Computed values

CAM-B3LYP run on MgZn2S3 in P3m1 finished: cell volume (Z = 2) = 250.4 Å³
PBE run on CoPtSi4 in P4/mmm finished: cell volume = 86.58 Å³, number of formula units Z = 1
r2SCAN run on DyRu2B in Pnma finished: cell volume = 237.6 Å³, number of formula units Z = 4
HSE06 run on Cs5TaS4Cl2 in Pmmn finished: cell volume = 991.4 Å³, number of formula units Z = 2
r2SCAN run on Z-phase TaCrN finished: cell volume (Z = 2) = 66.15 Å³, volume per atom = 11.02 Å³
PBEsol run on Rb2PbAs2 in Ibam finished: cell volume = 747.7 Å³, number of formula units Z = 4
PET-OMat-S (machine-learned potential) run on Cu2Cd in P6_3/mmc finished: cell volume (Z = 8) = 355.5 Å³
r2SCAN run on ScPt3Ga6 in P63/mcm finished: cell volume = 653.6 Å³, number of formula units Z = 4, volume per atom = 16.34 Å³
PBEsol run on BaGa2Te4 in P4/nbm finished: cell volume (Z = 2) = 470.8 Å³
rev-vdW-DF2 run on WTiSSe2Te in P3m1 finished: cell volume = 259.1 Å³, number of atoms in the cell = 12, volume per atom = 21.59 Å³
LDA run on Ti4Pt4SiGe3 in P-43m finished: cell volume = 200.7 Å³, number of formula units Z = 1
PET-MAD-S 1.6+D3(BJ) (machine-learned potential) run on In4AlSb5 in R3m finished: cell volume (hexagonal axes) = 998.6 Å³, number of atoms in the cell = 30
MS0 run on ordered PtGe0.5Si0.5 in Pmn2_1 finished: cell volume = 122.6 Å³, number of atoms in the cell = 8
HSE06 run on Pd2Au in I4/mmm finished: cell volume = 94.88 Å³, number of atoms in the cell = 6
PBEsol run on ordered Mg2Hf0.5Zr0.5FeRh4 in I4/mmm finished: cell volume (32 atoms) = 472.0 Å³, volume per atom = 14.75 Å³
r2SCAN run on Sr3Rh8B6 in Fmmm finished: cell volume = 950.0 Å³, number of formula units Z = 4